Mg2Sb3AsO12 (Cmm2)
functional: SCAN
unit cell volume: 384.7 Å³
number of atoms in the cell: 36

monoclinic FeGaMg (C2/m)
functional: r²SCAN
unit cell volume: 553.3 Å³
number of formula units Z: 12